DFT results

O6 Rb1 Ta1 Te1 in P4122 by HSE06 hybrid DFT → average volume per atom 15 Å³ per atom
Au5 W1 in Cmmm by r²SCAN+rVV10 → average volume per atom 17 Å³ per atom
F6 Tl2 Zr1 in P-3m1 by HSE06 hybrid DFT → average volume per atom 18 Å³ per atom
Pu1 Rb2 S4 Th1 in P2/m by r²SCAN+rVV10 → average volume per atom 29 Å³ per atom
Ba1 Ca1 Ge4 Ni2 Ru2 in C222 by r2SCAN meta-GGA → average volume per atom 19 Å³ per atom
AgSeF5 in Cc by r2SCAN meta-GGA → average volume per atom 14 Å³ per atom
Co3 Ge2 Pt1 Si2 Zr2 in Pm, 2/2 SL by r2SCAN meta-GGA → average volume per atom 14 Å³ per atom
Br12 Co1 Ni5 in C2/m by r²SCAN+U+rVV10 → average volume per atom 24 Å³ per atom
La3Ir2Ge3 in Cmcm by r2SCAN meta-GGA → average volume per atom 23 Å³ per atom
Pb4Mg3Se2Te5 in R3m by PET-MAD-S 1.6+D3(BJ) (machine-learned potential) → average volume per atom 38 Å³ per atom
As1 Ga4 N2 P1 in P-42m by vdW-DF3-opt2 → average volume per atom 16 Å³ per atom
Ba2 Bi1 Ir1 O6 in P-1 by r2SCAN meta-GGA → average volume per atom 15 Å³ per atom
Ag1 Au1 In1 Mg1 in F-43m by r2SCAN meta-GGA → average volume per atom 19 Å³ per atom
CaScNpO6 in P-31c by r2SCAN meta-GGA → average volume per atom 14 Å³ per atom
Al2 N3 Pr1 in Cmc21 by r2SCAN meta-GGA → average volume per atom 13 Å³ per atom
Ag1 Al1 Cu1 Pt1 in P42/mmc by SevenNet-0 (machine-learned potential) → average volume per atom 15 Å³ per atom